Computed values

Task: estimate the r2SCAN+rVV10 result for hexagonal Te$_{2}$Se (P6$_{3}$mc, no. 186).
Answer: G-modulus 14.1 GPa, Young's modulus (Y) 36.3 GPa, Poisson's ratio (μ) 0.28, volumetric mass density 6.07 g/cm³, bulk modulus B 25.5 GPa and universal elastic anisotropy (A$_{U}$) 1.2

Q: What does r2SCAN+U give for trigonal Ba$_{3}$BiFe$_{2}$O$_{8}$ (P$\bar{3}$m1, no. 164)?
A: The G-modulus is 37.9 GPa, the Young's modulus (Y) is 99.2 GPa, the Poisson's ratio (μ) is 0.31, the volumetric mass density is 6.11 g/cm³, the bulk modulus B is 84.9 GPa and the universal elastic anisotropy (A$_{U}$) is 0.50.

Task: estimate the DFT (r2SCAN) result for RbIO4 (I41/a).
Answer: G-modulus 10.9 GPa, Young's modulus (Y) 28.3 GPa, Poisson's ratio (μ) 0.29, volumetric mass density 4.02 g/cm³, bulk modulus B 22.7 GPa and universal elastic anisotropy (A$_{U}$) 0.68
Experiment gives it a density of 3.918 g/cm³ (tetragonal H0_4).

Task: estimate the DFT (r2SCAN) result for triclinic Ga$_{6}$As$_{4}$O$_{15}$ (P$\bar{1}$, no. 2).
Answer: G-modulus 27 GPa and Young's modulus (Y) 71 GPa

Task: estimate the r2SCAN+rVV10 result for rhombohedral LuY$_{5}$Cu$_{6}$Ge$_{6}$ (R3, no. 146) (spin-unpolarized).
Answer: G-modulus 54.1 GPa and Young's modulus (Y) 136 GPa

Q: What does r2SCAN+rVV10 give for orthorhombic I (Immm, no. 71)?
A: The G-modulus is 12.0 GPa, the Young's modulus (Y) is 30.2 GPa, the Poisson's ratio (μ) is 0.26, the volumetric mass density is 5.24 g/cm³, the bulk modulus B is 12.7 GPa and the universal elastic anisotropy (A$_{U}$) is 7.6.
As measured, I (orthorhombic, Cmce) has a density of 4.95 g/cm³ (293 K, X-ray diffraction). As measured, I2 (Cmce) has a bulk modulus of 13.6 GPa (pressure derivative assumed 5.2, diamond-anvil XRD).

Task: estimate the DFT (r2SCAN) result for tetragonal Mn$_{3}$Rh$_{4}$Ge (I4/mmm, no. 139).
Answer: G-modulus 93.1 GPa, Young's modulus (Y) 239 GPa, Poisson's ratio (μ) 0.28, volumetric mass density 9.73 g/cm³, bulk modulus B 185 GPa and universal elastic anisotropy (A$_{U}$) 0.12

Task: estimate the DFT (r2SCAN) result for tetragonal Ti$_{4}$TaC$_{5}$ (I4/m, no. 87).
Answer: G-modulus 211 GPa, Young's modulus (Y) 507 GPa, Poisson's ratio (μ) 0.20, volumetric mass density 6.94 g/cm³, bulk modulus B 279 GPa and universal elastic anisotropy (A$_{U}$) 0.01

Q: What does DFT (r2SCAN) give for cubic SrCaAgIn (F$\bar{4}$3m, no. 216)?
A: The G-modulus is 14.8 GPa, the Young's modulus (Y) is 38.9 GPa, the Poisson's ratio (μ) is 0.31, the volumetric mass density is 4.96 g/cm³, the bulk modulus B is 35.0 GPa and the universal elastic anisotropy (A$_{U}$) is 2.1.

Task: estimate the DFT (r2SCAN) result for cubic ordered Ga$_{0.875}$Al$_{0.125}$P (F$\bar{4}$3m, no. 216).
Answer: G-modulus 57 GPa and Young's modulus (Y) 140 GPa

Q: What does DFT (r2SCAN) give for orthorhombic V$_{6}$Mo$_{5}$Sb (Immm, no. 71)?
A: The G-modulus is 81.3 GPa, the Young's modulus (Y) is 217 GPa, the Poisson's ratio (μ) is 0.34, the volumetric mass density is 8.54 g/cm³, the bulk modulus B is 222 GPa and the universal elastic anisotropy (A$_{U}$) is 0.23.

Task: estimate the r2SCAN+U result for CuCoAl2O6 (R3).
Answer: G-modulus 141 GPa and Young's modulus (Y) 352 GPa

Task: estimate the DFT (r2SCAN) result for triclinic LiCdBO$_{3}$ (P$\bar{1}$, no. 2).
Answer: G-modulus 34.9 GPa, Young's modulus (Y) 92.5 GPa, Poisson's ratio (μ) 0.32, volumetric mass density 4.50 g/cm³, bulk modulus B 80.2 GPa and universal elastic anisotropy (A$_{U}$) 1.7
As measured, it has a density of 4.5 g/cm³ (α, triclinic).

Task: estimate the DFT (r2SCAN) result for CuGa3P2Se2 (P-4m2).
Answer: G-modulus 42.4 GPa, Young's modulus (Y) 108 GPa, Poisson's ratio (μ) 0.27, volumetric mass density 4.87 g/cm³, bulk modulus B 78.4 GPa and universal elastic anisotropy (A$_{U}$) 0.51

Task: estimate the DFT (PBEsol) result for Al9GaNi6Tb2 (P6/mmm).
Answer: G-modulus 81 GPa and Young's modulus (Y) 200 GPa

Q: What does r2SCAN+rVV10 give for spinel CuZr$_{2}$S$_{4}$?
A: The G-modulus is 33 GPa and the Young's modulus (Y) is 90 GPa.

Task: estimate the DFT (r2SCAN) result for cubic CuAgAuAl (F$\bar{4}$3m, no. 216).
Answer: G-modulus 30.4 GPa, Young's modulus (Y) 85.1 GPa, Poisson's ratio (μ) 0.40, volumetric mass density 10.9 g/cm³, bulk modulus B 140 GPa and universal elastic anisotropy (A$_{U}$) 13

Task: estimate the r2SCAN+rVV10 result for trigonal Sr$_{2}$MgCl$_{6}$ (P$\bar{3}$, no. 147).
Answer: G-modulus 18 GPa and Young's modulus (Y) 47 GPa

Task: estimate the r2SCAN+rVV10 result for Cs2GeBr2Cl4 (I4/mmm).
Answer: G-modulus 8.4 GPa, Young's modulus (Y) 21.3 GPa, Poisson's ratio (μ) 0.27, volumetric mass density 3.88 g/cm³, bulk modulus B 15.5 GPa and universal elastic anisotropy (A$_{U}$) 0.68

Task: estimate the r2SCAN+rVV10 result for InGaAl2O6 (Cm).
Answer: G-modulus 79 GPa and Young's modulus (Y) 206 GPa

Q: What does DFT (r2SCAN) give for orthorhombic Rb$_{4}$(O$_{2}$)$_{3}$ (Fdd2, no. 43)?
A: The G-modulus is 8.7 GPa, the Young's modulus (Y) is 23.5 GPa, the Poisson's ratio (μ) is 0.35, the volumetric mass density is 3.64 g/cm³, the bulk modulus B is 26.3 GPa and the universal elastic anisotropy (A$_{U}$) is 0.93.
In experiments on Rb4(O2)3 (I-43d), the density is 3.53 g/cm³ (273 K).

Task: estimate the DFT (r2SCAN) result for orthorhombic CuGaSeS (I2$_{1}$2$_{1}$2$_{1}$, no. 24).
Answer: G-modulus 35.4 GPa, Young's modulus (Y) 92.1 GPa, Poisson's ratio (μ) 0.30, volumetric mass density 5.04 g/cm³, bulk modulus B 77.2 GPa and universal elastic anisotropy (A$_{U}$) 0.80

Q: What does DFT (r2SCAN) give for hexagonal ScCo$_{3}$Ru$_{3}$P$_{4}$ (P$\bar{6}$m2, no. 187)?
A: The G-modulus is 115 GPa, the Young's modulus (Y) is 296 GPa, the Poisson's ratio (μ) is 0.29, the volumetric mass density is 7.82 g/cm³, the bulk modulus B is 230 GPa and the universal elastic anisotropy (A$_{U}$) is 0.01.

Task: estimate the r2SCAN+rVV10 result for Tl2Pt2O7 (Fd-3m).
Answer: G-modulus 94 GPa and Young's modulus (Y) 245 GPa

Q: What does DFT (r2SCAN) give for tetragonal Pt$_{7}$SnSi$_{2}$ (I4/mmm, no. 139)?
A: The G-modulus is 67.6 GPa, the Young's modulus (Y) is 184 GPa, the Poisson's ratio (μ) is 0.36, the volumetric mass density is 16.2 g/cm³, the bulk modulus B is 223 GPa and the universal elastic anisotropy (A$_{U}$) is 0.89.

Q: What does DFT (r2SCAN) give for orthorhombic TmWC$_{2}$ (Pnma, no. 62)?
A: The G-modulus is 130 GPa, the Young's modulus (Y) is 326 GPa, the Poisson's ratio (μ) is 0.26, the volumetric mass density is 12.4 g/cm³, the bulk modulus B is 224 GPa and the universal elastic anisotropy (A$_{U}$) is 0.06.

Q: What does DFT (r2SCAN) give for monoclinic CaIn$_{2}$F$_{8}$ (C2/m, no. 12)?
A: The G-modulus is 27 GPa and the Young's modulus (Y) is 71 GPa.

Q: What does DFT (r2SCAN) give for monoclinic Ti$_{3}$C$_{2}$ (C2/m, no. 12)?
A: The G-modulus is 132 GPa, the Young's modulus (Y) is 319 GPa, the Poisson's ratio (μ) is 0.21, the volumetric mass density is 4.59 g/cm³, the bulk modulus B is 182 GPa and the universal elastic anisotropy (A$_{U}$) is 0.08.

Task: estimate the DFT (r2SCAN) result for monoclinic Na$_{2}$TeO$_{3}$ (P2$_{1}$/c, no. 14).
Answer: G-modulus 26 GPa and Young's modulus (Y) 64 GPa

Task: estimate the DFT (r2SCAN) result for orthorhombic Sc$_{2}$Os$_{5}$B$_{4}$ (Pbam, no. 55).
Answer: G-modulus 161 GPa, Young's modulus (Y) 408 GPa, Poisson's ratio (μ) 0.27, volumetric mass density 13.9 g/cm³, bulk modulus B 294 GPa and universal elastic anisotropy (A$_{U}$) 0.06

Q: What does DFT (r2SCAN) give for orthorhombic Hf$_{4}$TiSn$_{3}$O$_{16}$ (Immm, no. 71)?
A: The G-modulus is 105 GPa and the Young's modulus (Y) is 271 GPa.

Task: estimate the DFT (r2SCAN) result for La6Ru2Ag (C2/m).
Answer: G-modulus 18.4 GPa, Young's modulus (Y) 48.3 GPa, Poisson's ratio (μ) 0.31, volumetric mass density 7.49 g/cm³, bulk modulus B 42.5 GPa and universal elastic anisotropy (A$_{U}$) 0.82